Computed values

compound; space group; method; result
Li2RuSi; R-3m; DFT-r2SCAN; volume of the unit cell (hexagonal axes, 24 atoms) 313.0 Å³
MgCdB4; Pmma; DFT-PBEsol; "unit cell volume 121.7 Å³; number of formula units Z 2"